DFT results

Compound; Symmetry; Method; Result
ordered Cd0.75Zn0.25Te; P-43m, cubic; r2SCAN+rVV10; "rms displacement along one axis at 298 K (Cd) 0.148 Å; rms displacement along one axis at 298 K (Zn) 0.140 Å; rms displacement along one axis at 298 K (Te) 0.125 Å"
Er(SeO3)Cl; Pnma, orthorhombic; r2SCAN; "rms displacement along one axis at 298 K (Er) 0.086 Å; rms displacement along one axis at 298 K (Se) 0.095 Å; rms displacement along one axis at 298 K (Cl) 0.143 Å; rms displacement along one axis at 298 K (O) 0.122 Å"
La3VO5(OH)3; P21/m, monoclinic; r2SCAN+U; "rms displacement along one axis at 298 K (La) 0.075 Å; rms displacement along one axis at 298 K (V) 0.072 Å; rms displacement along one axis at 298 K (O) 0.102 Å; rms displacement along one axis at 298 K (H) 0.195 Å"
Sr2AlO3F; P4/nmm, tetragonal; r2SCAN; "rms displacement along one axis at 298 K (Sr) 0.071 Å; rms displacement along one axis at 298 K (Al) 0.063 Å; rms displacement along one axis at 298 K (O) 0.076 Å; rms displacement along one axis at 298 K (F) 0.115 Å"
langasite-type Sr3Fe3NbSi2O14; -; r2SCAN+U; "rms displacement along one axis at 298 K (Sr) 0.096 Å; rms displacement along one axis at 298 K (Fe) 0.087 Å; rms displacement along one axis at 298 K (Nb) 0.085 Å; rms displacement along one axis at 298 K (Si) 0.083 Å; rms displacement along one axis at 298 K (O) 0.113 Å"
Mn6Ni16Si7 G-phase; -; r2SCAN; "rms displacement along one axis at 298 K (Mn) 0.084 Å; rms displacement along one axis at 298 K (Ni) 0.067 Å; rms displacement along one axis at 298 K (Si) 0.068 Å"
FeCr2O4 (iron chromite); I41/amd, tetragonal; r2SCAN+U; "rms displacement along one axis at 298 K (Fe) 0.079 Å; rms displacement along one axis at 298 K (Cr) 0.057 Å; rms displacement along one axis at 298 K (O) 0.068 Å"
ZnBeS2; R3m, rhombohedral; r2SCAN; "rms displacement along one axis at 298 K (Zn) 0.094 Å; rms displacement along one axis at 298 K (Be) 0.095 Å; rms displacement along one axis at 298 K (S) 0.081 Å"
Zn3As2O6; Pbam; r2SCAN; "rms displacement along one axis at 298 K (Zn) 0.108 Å; rms displacement along one axis at 298 K (As) 0.103 Å; rms displacement along one axis at 298 K (O) 0.126 Å"
GaOCl (gallium oxychloride); Pmmn, orthorhombic; r2SCAN+rVV10; "rms displacement along one axis at 298 K (Ga) 0.084 Å; rms displacement along one axis at 298 K (O) 0.088 Å; rms displacement along one axis at 298 K (Cl) 0.111 Å"
CaRuO4; P-1, triclinic; r2SCAN; "rms displacement along one axis at 298 K (Ca) 0.093 Å; rms displacement along one axis at 298 K (Ru) 0.078 Å; rms displacement along one axis at 298 K (O) 0.100 Å"
Sr6MnN5; P63/mcm, hexagonal; r2SCAN; "rms displacement along one axis at 298 K (Sr) 0.097 Å; rms displacement along one axis at 298 K (Mn) 0.077 Å; rms displacement along one axis at 298 K (N) 0.102 Å"
MnP-type iron arsenide; Pnma, orthorhombic; r2SCAN; "rms displacement along one axis at 298 K (Fe) 0.067 Å; rms displacement along one axis at 298 K (As) 0.064 Å"
GaS (gallium(II) sulfide); C2/m, monoclinic; r2SCAN+rVV10; "rms displacement along one axis at 298 K (Ga) 0.106 Å; rms displacement along one axis at 298 K (S) 0.105 Å"
PdB2O4; I-42d, tetragonal; r2SCAN; "rms displacement along one axis at 298 K (Pd) 0.054 Å; rms displacement along one axis at 298 K (B) 0.058 Å; rms displacement along one axis at 298 K (O) 0.061 Å"
Ba2(BO3)Br; P-3m1, trigonal; r2SCAN; "rms displacement along one axis at 298 K (Ba) 0.099 Å; rms displacement along one axis at 298 K (B) 0.092 Å; rms displacement along one axis at 298 K (O) 0.110 Å; rms displacement along one axis at 298 K (Br) 0.128 Å"